We ran r2SCAN shifted to the HSE06 gap+SOC on Ag3Bi3ZrSe8 [R-3m] and found that its theoretical absorption threshold measured from the band-gap energy is 0.64 eV, its absorption threshold for vertical transitions at α = 10 μm⁻¹ is 1.53 eV, its 589 nm absorption coefficient due to k-conserving transitions is 50 per μm and its maximum theoretical PV efficiency for a 0.5-micrometer-thick absorber (direct absorption only) is 12.3 %.
We ran r2SCAN shifted to the HSE06 gap on LiSm2OsO6 [P21/c] (remark: 4f levels left out) and found that its theoretical absorption threshold measured from the band-gap energy is 0.26 eV, its absorption threshold for vertical transitions at α = 10 μm⁻¹ is 2.88 eV, its 589 nm absorption coefficient due to k-conserving transitions is 0.00 per μm and its maximum theoretical PV efficiency for a 0.5-micrometer-thick absorber (direct absorption only) is 8.2 %.